Simulation summary

Compound & Space group & Theory & Remark & Bulk modulus B0 [GPa] \\
\hline
Bi8S9O3 & #1 & MACE-MPA-0 (machine-learned potential) & - & 18 \\
Ag2In3AsS4 & Cmc21 & r2SCAN & - & 57 \\
CaAgTi(PO4)3 & #161 & r2SCAN & - & 112 \\
TbY2Si6 & R-3m & PET-OMat-S (machine-learned potential) & not the ground state & 80 \\